Computed values

With r²SCAN, we obtain for orthorhombic Ca₂GePt (Amm2) an average Bader volume of Ca of 15.3 Å^3, an average Bader volume of Pt of 37.0 Å^3 and an average Bader volume of Ge of 31.8 Å^3.
Calculations on trigonal Se₃Sn₂ (P-3m1) with r²SCAN yield an electrical resistivity along the a axis at 300 K of 100 uOhm cm and a ρ_c(300 K) of 180 uOhm cm.